First-principles data

Task: estimate the r2SCAN+rVV10 result for a phosphorus-on-nitrogen substitution (PN) (site 6 of 7) in trigonal Nb2Mo6CN7 (space group P3m1) (doped with 14.3% phosphorus).
Answer: density of electronic states g(E) within roughly 0.4 eV on either side of the Fermi level 0.351 states/eV per atom

Q: What does r2SCAN meta-GGA give for Mn6Si2B (space group P-62m)?
A: The maximum ρλ over the transport axes is 23.3 ×10⁻¹⁶ Ω m² and the transport spin polarization Pt is 35 %.

Task: estimate the HSE06 hybrid DFT result for C8H11N3O6S (space group P-1).
Answer: theoretical band gap 4.21 eV

Q: What does r2SCAN meta-GGA give for GaAl5N6 (space group P3m1) (-3% uniaxial strain along [0001]) (remark: without LO-TO splitting)?
A: The ω_max(Γ) is 910 cm^-1.

Q: What does r2SCAN meta-GGA give for tetragonal Ti2TaZn (space group P4/mmm)?
A: The color coordinate L* is 77, the CIE 1976 a* coordinate is 2, the colour coordinate b* is 1 and the C* (CIELAB color) is 2.

Q: What does DD-RSH-CAM give for a gallium-on-carbon substitution (GaC) in orthorhombic Si2(CN2)N2 (space group Aea2)?
A: The 0–0 transition energy for electron capture starting from charge state 0 is 4.72 eV, the Franck–Condon shift for electron capture at charge 0 is 0.95 eV, the mean phonon energy ħω for electron capture at q = 0 is 88 meV, the lower bound on the electron–phonon coupling strength (Huang–Rhys S) for electron capture at defect charge 0 is 10.7, the classical barrier for nonradiative electron capture in the 0 charge state is 3.75 eV and the photoluminescence peak energy for radiative recombination of a conduction-band electron with the defect in charge state 0 is 3.77 eV.

Task: estimate the PET-OMat-S (machine-learned potential) result for TaW2Co12 (space group I4/m).
Answer: arithmetic mean of the Voigt and Reuss shear moduli 101.2 GPa, Young's modulus (Voigt–Reuss–Hill average) 260.3 GPa, c11 315.7 GPa, c12 127.7 GPa, c13 165.4 GPa and c33 278.8 GPa

Q: What does PBEsol+DMFT give for NaMoTl2F6 (space group Fm-3m) (-1% biaxial strain in the (111) plane)?
A: The largest persistent d-electron local moment in the paramagnet is 2.857 μB and the highest instantaneous on-site magnetic moment of the d electrons is 2.954 μB.

Q: What does r2SCAN meta-GGA give for orthorhombic Ca2NiIrN2 (space group Pmmm)?
A: The Ni spin moment magnitude (with SOC) is 0.15 μB.

Q: What does r2SCAN+SOC give for tetragonal Ba4Ga (space group I4/m)?
A: The formation enthalpy is -0.21 eV atom⁻¹.

Task: estimate the SevenNet-l3i5 (machine-learned potential) result for rhombohedral V3W2 (space group R-3m).
Answer: formation enthalpy -0.12 eV atom⁻¹

Q: What does r2SCAN+rVV10 give for La8AsP3Te4 (space group R-3m)?
A: The density of states at the Fermi level is 0.44 per eV per atom.